DFT results

La3InO6 (R-3); r2SCAN; electron self-trapping energy: 0.46 eV; depth of the self-trapped electron's level: 1.99 eV; self-trapping energy of an electron on a metal or metalloid: 0.46 eV